Computed values

Cu2 Mg1 Pd2 in C2/m by r2SCAN → stiffness coefficient c$_{44}$ 68.8 GPa, stiffness coefficient c$_{55}$ 39.8 GPa, stiffness coefficient c$_{66}$ 55.3 GPa, stiffness coefficient c$_{15}$ 34.8 GPa, stiffness coefficient c$_{25}$ 2.4 GPa, stiffness coefficient c$_{35}$ -25.8 GPa
Lu2O2(O2) in C2/m by r2SCAN → particle elongation (Gibbs–Wulff construction) 1.124, flatness of the Wulff polyhedron 1.04, largest {hkl} Wulff area fraction 59 %, mean surface energy of the equilibrium morphology 1.11 J/m2, 5 nm particle formation energy -3.077 eV per atom, sphericity of the Wulff shape 0.84
Nb1 O5 V1 in Pnma, holes by r2SCAN with spin–orbit coupling → Seebeck coefficient at room temperature and a carrier concentration of 1e+18 cm⁻³ 679 μV/K, Seebeck coefficient at room temperature and a carrier concentration of 1e+19 cm⁻³ 480 μV/K, Seebeck coefficient at room temperature and a carrier concentration of 1e+20 cm⁻³ 284 μV/K, Seebeck coefficient at room temperature and a carrier concentration of 1e+21 cm⁻³ 105 μV/K
In1 La1 S2 in P6$_{3}$/mmc by r2SCAN+rVV10 → stiffness coefficient c$_{11}$ 68.8 GPa, stiffness coefficient c$_{12}$ 33.6 GPa, stiffness coefficient c$_{13}$ 29.9 GPa, stiffness coefficient c$_{33}$ 67.6 GPa, stiffness coefficient c$_{44}$ 17.7 GPa